{"compound": "MnSe2O6", "space_group": "P21/c", "method": "r2SCAN meta-GGA", "net magnetic moment [μB per formula unit]": 2.98}
{"compound": "Co4SiGe", "space_group": "P4/mmm", "method": "r2SCAN-L", "remark": "doubtful; another spin order may be lower", "net magnetic moment [μB per formula unit]": 0.76}
{"compound": "LiPd2Al", "space_group": "I4/mmm", "method": "r2SCAN meta-GGA", "total spin moment per formula unit [μB]": 0.00}
{"compound": "ThIr3Al2", "space_group": "P6/mmm", "method": "DFT (PBE)", "net moment [μB/formula unit]": 0.00}
{"compound": "MgNb2O4", "space_group": "Cm", "method": "r2SCAN meta-GGA", "magnetic moment [μB/formula unit]": 0.00}
{"compound": "Ba2Cu2NiO2Se2", "space_group": "I4/mmm", "method": "DFT (PBEsol)", "remark": "another spin order may be lower", "net magnetic moment [μB/formula unit]": 0.54}
{"compound": "Ru2Co3", "space_group": "C2/m", "method": "HSE06 hybrid DFT", "remark": "another spin order may be lower", "magnetic moment [μB/formula unit]": 7.31}
{"compound": "Li7TbCd2", "space_group": "P4/mmm", "method": "r2SCAN meta-GGA", "remark": "4f moments left out; the magnetic order is undecided", "magnetic moment [μB per formula unit]": 0.19}
{"compound": "NpMn2", "space_group": "Fd-3m", "method": "DFT (PBEsol)", "remark": "doubtful: the run may have ended in a false, metastable or unconverged electronic or spin state", "total magnetic moment per formula unit [μB]": 1.57}
{"compound": "B2 NiMn", "method": "WC", "magnetic moment per formula unit [μB]": 4.38}
{"compound": "SrNi2O6", "space_group": "P-31m", "method": "HSE12", "remark": "another spin order may be lower", "total spin moment [μB/formula unit]": 2.00}
{"compound": "CeNi2Sb2", "space_group": "P4/nmm", "method": "r2SCAN meta-GGA", "total magnetic moment per formula unit [Bohr magnetons]": 0.00}
{"compound": "BaInSn", "space_group": "P-6m2", "method": "r2SCAN meta-GGA", "net moment [μB/formula unit]": 0.00}
{"compound": "RaSbO3", "space_group": "Fm-3m", "method": "r2SCAN meta-GGA", "magnetic moment [μB per formula unit]": 0.00}
{"compound": "CsLa2I5", "space_group": "P4/mbm", "method": "r2SCAN+rVV10", "total spin moment per formula unit [μB]": 0.00}
{"compound": "NaSnBr3", "space_group": "R3c", "method": "r2SCAN+rVV10", "net moment per formula unit [μB]": 0.00}
{"compound": "MnCoPd3Ni3", "space_group": "P-4m2", "method": "DFT (PBEsol)", "remark": "another spin order may be lower", "net moment [μB/formula unit]": 8.59}
{"compound": "RbCdP", "space_group": "I41md", "method": "HSEsol", "total magnetic moment [μB per formula unit]": 0.00}
{"compound": "MnNbAs2", "space_group": "P-3m1", "method": "DFT (PBEsol)", "remark": "another spin order may be lower", "magnetic moment per formula unit [μB]": 2.10}
{"compound": "NiThI", "space_group": "P-3m1", "method": "r2SCAN+rVV10", "net magnetic moment [μB/formula unit]": 0.00}
{"compound": "AgMgGaSe3", "space_group": "C222", "method": "HSE06 hybrid DFT", "magnetic moment per formula unit [μB]": 0.00}
{"compound": "Ni2AlGe", "space_group": "P21", "method": "r2SCAN meta-GGA", "total spin moment [μB per formula unit]": 0.00}
{"compound": "RbLu2TaO6", "space_group": "P21", "method": "DFT (PBEsol)", "net magnetic moment [μB per formula unit]": 0.00}
{"compound": "CaW2O6", "space_group": "Pmn21", "method": "r2SCAN+U", "total magnetic moment [μB/formula unit]": 0.00}
{"compound": "Mn3Ni2Be20Al5", "space_group": "Imm2", "method": "r2SCAN meta-GGA", "total magnetic moment [μB per formula unit]": 0.00}
{"compound": "CuHg2AlTe4", "space_group": "Pmn21", "method": "r2SCAN meta-GGA", "magnetic moment per formula unit [μB]": 0.00}
{"compound": "Li2AuBi", "space_group": "Cmcm", "method": "r2SCAN meta-GGA", "total spin moment [μB per formula unit]": 0.00}
{"compound": "Cu2ZrSeS2", "space_group": "C2/m", "method": "r2SCAN meta-GGA", "magnetic moment per formula unit [μB]": 0.00}
{"compound": "Ir3Co", "space_group": "P-6m2", "method": "optB88-vdW", "remark": "other calculations of this phase find no net moment", "net moment per formula unit [μB]": 1.77}
{"compound": "Na5C4S2", "space_group": "P-3m1", "method": "r2SCAN meta-GGA", "total magnetic moment [μB/formula unit]": 0.00}
{"compound": "Sr6NiPt", "space_group": "P-31c", "method": "r2SCAN meta-GGA", "net magnetic moment [μB/formula unit]": 0.12}
{"compound": "Li3FeO4", "space_group": "C2/c", "method": "r2SCAN+U", "total magnetic moment per formula unit [μB]": 0.00}